crystal; symmetry; method; result
LiPtTeO6; P-31c; DFT (r2SCAN); "magnetisation 0.11 T; spin polarisation at Fermi level -95 %"
UCuSb2; P2_1/m; DFT (r2SCAN); "magnetisation 0.33 T; spin polarisation at Fermi level 69 %"
SrCa2MnCl8; P2/m; r²SCAN+U+rVV10; magnetisation 0.18 T
EuIr2GeSi; I4mm; DFT (r2SCAN); "magnetisation 0.91 T; spin polarisation at Fermi level 45 %"